DFT-PBEsol predicts that TiRh2Ge2 (I4/mmm, no. 139) ((001) biaxial strain, ε = +1%) has a density of states within about 0.2 eV of the Fermi level of 0.597 states/eV per atom, an energy relative to the unstrained cell of 2.554 meV/atom and a mean in-plane stress, positive in tension of 2.504 GPa.

SevenNet-0 (machine-learned potential) gives CaNiC (P42/mmc, no. 131) a lowest optical phonon at the zone centre (negative if imaginary) of 96.17 cm⁻¹.

DFT-r2SCAN gives GaB2P3 (P3m1) a lattice constant a of 3.413 Å, a lattice constant c of 8.529 Å, a density of 3.556 g/cm³ and a mean distance to the nearest neighbour of 2.024 Å.

r²SCAN+rVV10 with HSE06 band edges gives Al on As's site in K3AlAs2 (P-1) (site 2i at 0.3 0.66 0.81) an emission width at 300 K (hole capture at charge -1) of 0.29 eV.

r²SCAN with HSE06 band edges predicts that the largely disordered Re3Ca–a-Al2O3 interface, interfacial oxygen 4.5 nm⁻² (remark: a learned potential made the glass; doubtful) has a hole barrier of 4.917 eV.

DFT-PBEsol predicts that Zr3Nb3Ir2 (Pmm2, no. 25) (lattice fixed to that of Ti3Nb3Ir2) has a calculated band gap of 0.00 eV.

DFT-r2SCAN gives Ag5Cu3F12 (P-62m, no. 189) a density of 6.03 g/cm³.

DFT-r2SCAN gives a-Si34.6B4.7O29.8N31 (remark: a learned potential made the glass) a static dielectric constant of 5.923.

DFT-HSE06 gives Al_Zr–Y_Zr in HfZrO4 (Pc, no. 7) (alloy with ordered site occupancy) (remark: the host may rearrange around Al_Zr–Y_Zr(+1); shallow levels aren't counted) a highest stable charge of 1 e.

DFT-PBEsol predicts that YNi2B2 (C2/c) has an energy of formation of -0.60 eV/atom.

DFT-HSE06 predicts that InAl3SbAs3 (P1, no. 1) has a hole mass (harmonic mean over directions) of 0.226 m_e and an energy of mixing from InAl3Sb4 and InAl3As4 in the Cm structure of 21.24 meV/atom.

DFT-r2SCAN predicts that Y3RuPt2 (P4/mmm, no. 123) has a reflectance (450 nm) of 43 %, a reflectance (550 nm) of 52 %, a reflectance (633 nm) of 62 % and a reflectance (650 nm) of 62 %.

DFT-r2SCAN predicts that Mg3Ir2PdIn3 (P-62m) has a field gradient Vzz (Mg) of 1.27 ×10²¹ V/m², a field gradient's asymmetry (Mg) of 0.99, a quadrupole coupling size (Mg) of 6.10 MHz, a highest NQR line (Mg) of 1.62 MHz, a field gradient Vzz (Pd) of 0.52 ×10²¹ V/m² and a field gradient's asymmetry (Pd) of 0.00.

DFT-r2SCAN predicts that CrMnGaC (P63mc, no. 186) has a volume of 11.6 Å³/atom.

r²SCAN+U gives TiV2O4 (Cmmm, no. 65) a largest atomic moment of 2.11 μB, a magnetisation of 0.00 T and a lead of parallel spins over the best other order of -213 meV per magnetic atom.

DFT-r2SCAN predicts that Zr3AsN (Cmcm) has a plasma frequency of 3.13 eV, a rms Fermi velocity of 4.58 ×10⁵ m/s, a resistivity times mean free path of 24.5 ×10⁻¹⁶ Ω m², a lowest plasma frequency of 2.30 eV, a highest plasma frequency of 3.54 eV and a resistivity times mean free path along best axis of 17.9 ×10⁻¹⁶ Ω m².

DFT-HSE06 predicts that LiBr·H2O (Cmcm, no. 63) has an electronic permittivity of 2.77, a refractive index of 1.66, a birefringence of 0.029, a reflectance below the gap of 0.062 and an electronic polarisability of 5.62 Å³ per formula unit.

DFT-r2SCAN predicts that TiRhIrIn (F-43m, no. 216) has a permittivity at 633 nm (ε1) of 9.6 and a permittivity at 633 nm (ε2) of 22.

r²SCAN+rVV10 gives the titanium aluminum carbide 312 (0001) (P63/mmc)/calcium sulfide (100) (Fm-3m) interface (remark: this method failed a lab check: work of separation) a work of separation of 1.30 J/m².

r²SCAN+U shifted to the HSE06 gap gives NaUO2(CO3) (Pmn21) a refractive index at 589 nm (along a) of 1.68, a refractive index at 589 nm (along b) of 1.64 and a refractive index at 589 nm (along c) of 1.77.

DFT-r2SCAN predicts that NiSiGe (P4/nmm) (1 + 1 superlattice) has a volume of 14.1 Å³/atom.

r²SCAN shifted to the HSE06 gap gives Cs2AgGaF6 (Fm-3m) an onset of direct absorption at 10 per μm of 8.14 eV, a direct absorption at 589 nm of 0.00 per μm and an efficiency of an ideal solar cell 0.5 μm thick by direct absorption of 0.0 %.

DFT-r2SCAN gives the (01-12) surface of Zr3Co8Ga (R3m) a surface energy of 2.29 J/m2.

DFT-r2SCAN gives the (130) surface of Os2Ir (Cmcm) a surface energy of 3.39 J/m2.